Calculated properties

Calculations on C2H9BKN (P21/c) with r2SCAN+rVV10 with HSE06 band edges (remark: only lower bounds) yield an n-type Fermi-level limit below the conduction band edge of 1.54 eV.